Calculated properties

trigonal Au2ScGaS4 [P-3m1, No. 164]; SevenNet-0 (machine-learned potential); volume of the unit cell (Z = 1) 179.6 Å³
orthorhombic ordered Cd0.4Zn0.6O [Cmc2_1, No. 36]; r²SCAN; volume of the unit cell 1004 Å³; number of atoms in the cell 80
trigonal KGaSSe [P3m1, No. 156]; PBE+D3(BJ); volume of the unit cell (Z = 2) 229.4 Å³
monoclinic KSb5S8 [Pc, No. 7]; r²SCAN; volume of the unit cell 1519 Å³; number of formula units Z 4
hexagonal AgAl4 [P-6m2, No. 187]; MS1; volume of the unit cell 165.4 Å³; number of formula units Z 2
CuGaSeTe [I4mm]; DFT-LDA; volume of the unit cell 156.4 Å³; number of formula units Z 2; volume per atom 19.55 Å³
monoclinic ZnCd4HgS6 [Pm, No. 6]; GGA-PBEsol; volume of the unit cell (12 atoms) 286.8 Å³; volume per atom 23.90 Å³
Zr3GeO8 [Amm2]; MACE-MPA-0+D3(BJ) (machine-learned potential); volume of the unit cell 269.8 Å³; number of formula units Z 2; volume per atom 11.24 Å³
orthorhombic Co6CdHg2Si3 [Cmmm, No. 65]; PET-OMat-S (machine-learned potential); volume of the unit cell 311.6 Å³; number of atoms in the cell 24; volume per atom 12.99 Å³
SnGe3 [Imm2]; PET-OMat-S (machine-learned potential); volume of the unit cell 432.6 Å³; number of atoms in the cell 16; volume per atom 27.04 Å³
L12 Ni3Ge; GGA-PBE; volume of the unit cell (Z = 1) 45.80 Å³; volume per atom 11.45 Å³
tetragonal PdTiO4 [I4_1md, No. 109]; r²SCAN; volume of the unit cell (Z = 4) 253.4 Å³; volume per atom 10.56 Å³
orthorhombic MgHg2Zn2Se5 [Imm2, No. 44]; r²SCAN; volume of the unit cell 520.6 Å³; number of atoms in the cell 20
cubic GeTe [Fm-3m]; GGA-PBEsol; volume of the unit cell (Z = 4) 205.0 Å³
cadmoselite (cadmium selenide); GGA-PBE; volume of the unit cell 120.3 Å³; number of formula units Z 2
FeMnCdPb [P4mm]; GGA-PBEsol; volume of the unit cell (4 atoms) 69.56 Å³